Computed values

At the r²SCAN+rVV10 level, Ba3ScSb3 (space group P21/c) shows an incompressibility of 31 GPa.

According to r²SCAN, Zn3Ni12Mn (space group P4/mmm, tetragonal) has a ΔEf of -0.13 eV/atom.

According to r²SCAN, KPt2Pb2 (space group C2/m) has a ΔEf of -0.33 eV/atom.

At the r²SCAN+rVV10 level, C14H6Ag2N2NiO10 (space group P-1, triclinic) shows a modulus of elasticity in shear of 12.0 GPa, an E of 31.8 GPa, a lateral contraction ratio ν of 0.32, a density ρ of 2.90 g cm⁻³, a hydrostatic bulk modulus of 26.9 GPa and a universal anisotropy index A^U of 3.1.

At the r²SCAN+rVV10 level, C16H17NO5S (space group P-1, triclinic) shows an energy above the ground-state hull of 260 meV/atom, a cohesive energy Ec of 4.85 eV/atom and a density ρ of 1.43 g cm⁻³.

At the r²SCAN level, Ta2Ni9Ga (space group P4/mmm) shows a R(450 nm) of 61 %, a R(550 nm) of 61 %, a R(633 nm) of 59 % and a R(650 nm) of 59 %.

According to r²SCAN, ZnIr3Cr2 (space group P4/mmm, tetragonal) has a logarithmic derivative of the magnetic moment with respect to volume of 1.69 and a hydrostatic bulk modulus of 231 GPa.

At the r²SCAN level, MoHf4C3N2 (space group R-3m, rhombohedral) shows a width of the hyperbolic frequency range of 0.00 eV and an average interband ε₂ between 800 and 2500 nm of 36.

At the r²SCAN level, the (107) surface plane of Cu4La3P4O2 (space group I4/mmm, tetragonal) (terminated by Cu over O) shows a mean tensile surface stress (τ11 + τ22)/2 of 1.0 N/m.

At the r²SCAN+rVV10 level, YbRe2O8 (space group P-3m1) shows an in-plane (ab) electron effective mass of 1.1 mₑ and a conduction-band effective mass along c of 2.5 mₑ.

According to r²SCAN, GaPt2Si2 (space group P63/mmc, hexagonal) has a ρλ figure of merit along the worst transport axis of 24.5 ×10⁻¹⁶ Ω m².

According to RPA@r²SCAN, Sr2SH2 (space group I4/mmm, tetragonal) has a ΔEf of -1.33 eV/atom.

According to r²SCAN, Sc2SbN (space group P4/nmm, tetragonal) has an electronic DOS at the Fermi energy of 0.099 per eV per atom.

At the r²SCAN level, Ir2TiMg (space group Fm-3m, cubic) shows a number of electrons in occupied 3d states per Ti atom of 2.8, a centroid of the occupied Ti 3d PDOS (E_VBM = 0) of -3.15 eV, a number of electrons in occupied 5d states per Ir atom of 8.2 and a centroid of the occupied Ir 5d PDOS (E_VBM = 0) of -3.41 eV.

At the r²SCAN level, Cu15Au4Ge (space group P4/mmm) shows an absorption cross section per unit volume of a small sphere in water from 400 to 700 nm of 25 μm²/μm³ and an absorption cross section per unit volume of a small sphere in water from 700 to 1350 nm of 2.1 μm²/μm³.

According to r²SCAN, ZnPd8Sr3 (space group R3m, rhombohedral) has a ΔEf of -0.53 eV/atom.

At the SevenNet-l3i5 (machine-learned potential) level, HgGaSbS (space group R3m) shows a volume per atom of 28.6 Å³/atom.

At the DD-r²SCANH with spin-orbit coupling level, BaSe3 (space group P-421m) shows a smallest vertical gap relative to the band gap Eg, both from DD-r2SCANH of 0.08 eV.

According to r²SCAN, Zn3Si2O7 (space group P21, monoclinic) has a ΔEf of -2.31 eV/atom.

According to r²SCAN, Au3Pt2Ca (space group P6/mmm, hexagonal) has a volume per atom of 19.6 Å³/atom.

According to r²SCAN, GaIrCa4 (space group C2/c, monoclinic) has an absorption cross section per unit volume of a small sphere in water from 400 to 700 nm of 31 μm²/μm³ and an absorption cross section per unit volume of a small sphere in water from 700 to 1350 nm of 6.2 μm²/μm³.

At the r²SCAN shifted to the HSE06 gap level, chalcopyrite ZnGeAs2 shows a computed absorption threshold measured from the band-gap energy of 0.12 eV, a lowest photon energy with direct absorption coefficient α_dir ≥ 10 μm⁻¹ of 2.13 eV, a direct-transition absorption coefficient α(589 nm) of 9.0 per μm and an ideal solar cell efficiency η (thickness L = 0.5 μm, direct absorption) of 28.3 %.

At the r²SCAN+rVV10 level, TlTbS2 (space group R-3m) shows an electron band mass of 1.00 mₑ.

At the r²SCAN with spin–orbit coupling level, electron transport in Mo2ZnO7 (space group P21, monoclinic) shows a highest power factor normalised by the relaxation time at 300 K of 12 ×10¹⁰ W/(m K² s), a highest power factor normalised by the relaxation time at 600 K of 13 ×10¹⁰ W/(m K² s) and a highest power factor normalised by the relaxation time at 900 K of 12 ×10¹⁰ W/(m K² s).